Calculated properties

zinc-blende CdTe (F-43m) was studied in optB88-vdW, where its volume of the unit cell (8 atoms) equals 285.7 Å³.
Within PBE+D3(BJ), TaWSe4 (C2/m, no. 12) is found to have a conventional cell volume (24 atoms) of 492.8 Å³.
Within r2SCAN+D3(BJ), Yb3LuO4Cl4 (Pm) is found to have a cell volume of 216.4 Å³, a number of formula units Z of 1 and a volume per atom of 18.03 Å³.
Within r2SCAN, CaNi2Si (P63/mmc, no. 194) is found to have a cell volume (8 atoms) of 133.8 Å³ and a volume per atom of 16.72 Å³.
Lu2MnHf2N5 (C2/m, no. 12) was studied in r2SCAN, where its volume of the unit cell (20 atoms) equals 242.4 Å³.
BaCu2SiSe4 (P3221) was studied in r2SCAN, where its cell volume equals 582.0 Å³, its number of formula units Z equals 3 and its volume per atom equals 24.25 Å³.
PbCdF6 (P-31c, no. 163) was studied in r2SCAN, where its unit cell volume (16 atoms) equals 248.0 Å³.
Within r2SCAN, PbAm2O2 (I4/mmm, no. 139) is found to have a cell volume V of 216.6 Å³ and a number of atoms in the cell of 10.
Within PBE, B2 KI is found to have a volume of the unit cell (2 atoms) of 81.31 Å³.
Sn2CN4 (Aea2, no. 41) was studied in r2SCAN, where its unit-cell volume (28 atoms) equals 532.6 Å³.
Within PBEsol, Ga9NAs8 (P31m, no. 157) is found to have a unit-cell volume of 380.1 Å³, a number of formula units Z of 1 and a volume per atom of 21.12 Å³.
Within r2SCAN+rVV10, SrAl2Se4 (Cccm, no. 66) is found to have a volume of the conventional unit cell of 742.8 Å³, a number of atoms in the cell of 28 and a volume per atom of 26.53 Å³.
In3GaAs4 (Pmm2, no. 25) was studied in PBEsol, where its unit cell volume (8 atoms) equals 214.4 Å³.
Within r2SCAN, NaBiF6 (R-3, no. 148) is found to have a volume of the conventional unit cell (hexagonal axes, Z = 3) of 376.1 Å³.
Within SCAN, Sr2TiRuO6 (I4/m, no. 87) is found to have a volume of the conventional unit cell (Z = 2) of 239.7 Å³ and a volume per atom of 11.98 Å³.
Within r2SCAN, CoCu3Al6 (P3m1, no. 156) is found to have a volume of the unit cell of 141.8 Å³, a number of formula units Z of 1 and a volume per atom of 14.18 Å³.
SrGeO3 (Pm-3m, no. 221) was studied in HSEsol, where its volume of the unit cell (Z = 1) equals 53.35 Å³.
Bi4TeSe5 (Cm, no. 8) was studied in rVV10, where its volume of the unit cell equals 620.8 Å³ and its number of formula units Z equals 2.
YNiGe2 (Cmcm, no. 63) was studied in PBEsol, where its unit cell volume equals 276.0 Å³, its number of formula units Z equals 4 and its volume per atom equals 17.25 Å³.
IrRhSi2 (P21/m, no. 11) was studied in r2SCAN, where its conventional cell volume equals 111.3 Å³, its number of formula units Z equals 2 and its volume per atom equals 13.91 Å³.
Sn2GeSi5 (P1) was studied in PBE, where its unit cell volume equals 391.0 Å³ and its number of formula units Z equals 2.
Y6WO12 (R-3, no. 148) was studied in PET-OMAD-S (machine-learned potential), where its unit cell volume (hexagonal axes) equals 756.1 Å³ and its number of formula units Z equals 3.
TiCoB (P-62m, no. 189) was studied in r2SCAN, where its cell volume equals 90.99 Å³ and its number of atoms in the cell equals 9.
Zr2HfN (P63/mmc) was studied in HSE06, where its unit cell volume equals 142.5 Å³ and its number of formula units Z equals 2.
Mg2Co4AsP3 (Amm2, no. 38) was studied in PBEsol, where its conventional cell volume equals 260.1 Å³ and its number of atoms in the cell equals 20.
Within r2SCAN, HfTi2VO6 (R3) is found to have a unit-cell volume (hexagonal axes) of 330.6 Å³ and a number of formula units Z of 3.
InGaV2O6 (C2/m, no. 12) was studied in r2SCAN+U, where its volume of the unit cell (80 atoms) equals 928.0 Å³.
Within r2SCAN, Ag2Al2SSe3 (C2) is found to have a volume of the unit cell of 378.8 Å³ and a number of formula units Z of 2.
GaAlSe3 (P31c) was studied in r2SCAN+rVV10, where its unit cell volume (Z = 14) equals 1654 Å³.
PbBiO2I (C2/m, no. 12) was studied in HSE06, where its volume of the conventional unit cell equals 456.6 Å³, its number of atoms in the cell equals 20 and its volume per atom equals 22.83 Å³.
Within PBEsol, TiPdAu2 (Pmmn, no. 59) is found to have a volume of the unit cell (Z = 2) of 126.0 Å³ and a volume per atom of 15.75 Å³.
SrSbAs2 (C2/m, no. 12) was studied in r2SCAN+rVV10, where its unit-cell volume equals 437.4 Å³, its number of atoms in the cell equals 16 and its volume per atom equals 27.34 Å³.